Computed values

* CaCuScSeS2 (space group Cmcm): r2SCAN + SOC (remark: The undoped crystal's own electrons and holes change the coefficient by 10 μV/K or more up to 10¹⁸ per cm³ at 900 K, and the second set's often at heavier doping and lower temperature too. Those values hang on the gap, and on giving electrons and holes the same relaxation time. r2SCAN usually makes a gap too narrow. HSE06 gives these bands a gap of 1.64 eV) a-axis Seebeck coefficient α$_{a}$ (undoped, T = 600 K) -99 μV/K, a-axis Seebeck coefficient α$_{a}$ (undoped, T = 900 K) -110 μV/K, S$_{b}$ (undoped, 600 K) -666 μV/K, S$_{b}$ (undoped, 900 K) -454 μV/K, c-axis Seebeck coefficient α$_{c}$ (undoped, T = 600 K) 458 μV/K, c-axis Seebeck coefficient α$_{c}$ (undoped, T = 900 K) 377 μV/K
* Lu$_{3}$Al$_{5}$O$_{12}$ (space group Ia-3d, No. 230), native Al interstitial: HSE06 (remark: further charges may be stable) triple donor level (3+/2+) above E$_{v}$ 5.04 eV, triple donor level (3+/2+) below E$_{c}$ 1.60 eV, double donor level (2+/1+) above E$_{v}$ 5.22 eV, double donor level (2+/1+) below E$_{c}$ 1.42 eV
* Ba$_{2}$Sn$_{2}$Bi (space group Cmmm, No. 65): r2SCAN+rVV10 bulk elastic modulus 35 GPa
* CdZn$_{3}$SSe$_{3}$ (space group P3m1, No. 156), with the lattice vectors of MgZn$_{3}$SSe$_{3}$: PBEsol (remark: doubtful) average ε$_{∞}$ 7.132, n$_{∞}$ (orientational average) 2.671
* Bi$_{2}$OTe$_{2}$ (space group Cmc2$_{1}$, No. 36): mBEEF E$_{form}$ -0.4 eV per atom
* La$_{3}$PdPt$_{2}$Sn$_{3}$ (space group P-62m, No. 189): r²SCAN cell volume per atom 24 Å^3/atom
* Cs$_{4}$ZnCd$_{3}$As$_{4}$ (space group I-42m, No. 121): PBEsol polycrystalline transverse sound velocity 1.570 km/s, elastic-constant Debye temperature T$_{D}$ 166.7 K
* Sr$_{3}$P$_{2}$ (space group Ia-3, No. 206): r2SCAN+rVV10 average on-site force constant of Sr 75 N/m, average on-site force constant of P 83 N/m